Simulation summary

Calculations on InScMnS₃ (Cmcm, No. 63) with r2SCAN shifted to the HSE06 gap yield a long-wavelength refractive index of 2.82, a high-frequency dielectric constant of 7.96, a RI at 589 nm of 3.26, a long-wavelength birefringence of 0.032, an optical anisotropy Δn (589 nm) of 0.093 and a direct-transition absorption onset at α = 1 × 10⁴ cm⁻¹ of 2.24 eV.

With SCAN+rVV10, we obtain for ordered SnS₀.₅Te₁.₅ (Cm, No. 8) a N(E) within ~0.2 eV of EF of 0.071 states/eV per atom.

Calculations on Mn₅Sr₅O₁₃ (P4/m, No. 83) with r2SCAN+U yield a number of 3d electrons per manganese atom in filled states of 4.9, a DOS-weighted average of E − E_VBM over occupied Mn 3d states of -3.60 eV, a number of 2p electrons per oxygen atom in filled states of 5.2 and a DOS-weighted average of E − E_VBM over occupied O 2p states of -2.58 eV.

Calculations on Zn₂Mg₂Sr (C2/m, No. 12) with r2SCAN yield an absorption cross section per unit volume of a small sphere in water from 400 to 700 nm of 21 μm²/μm³ and an absorption cross section per unit volume of a small sphere in water from 700 to 1350 nm of 5.7 μm²/μm³.

Calculations on CdAg₂GeTe₄ (I-42m, No. 121) with r2SCAN+SOC yield a heat of formation of -0.20 eV atom⁻¹.

Calculations on ordered LaIn₀.₅Ga₁.₅Al₂ (Amm2, No. 38) (+0.8% [001] uniaxial strain) with r2SCAN yield a wavenumber of the lowest-lying optical phonon at the Brillouin zone centre (negative if imaginary) of 73.51 1/cm.

Calculations on ZrSeI (Pmmn) with r2SCAN+rVV10 yield a density of states at the Fermi energy including spin-orbit interaction of 0.38 per eV per atom.

With HSE12s+SOC, we obtain for L10 PtV (biaxial ε∥ = -1%, (001) plane) a wavenumber of the lowest-lying optical phonon at the Brillouin zone centre (negative if imaginary) of 181.5 1/cm.